formula	symmetry	case	method	hole deformation potential Ξh [eV]
CdBe2Se3	Fdd2	-	strained cells' levels (r2SCAN, without spin-orbit coupling)	1.7
BiCuOSe	P4/nmm, tetragonal	-	strained cells' levels (r2SCAN, without spin-orbit coupling)	1.3
PbSnGeTe₃	Cm, monoclinic	temperature: 600, bands: hse06, carriers: holes, doping: 19	strained cells' levels (r2SCAN, without spin-orbit coupling)	3.2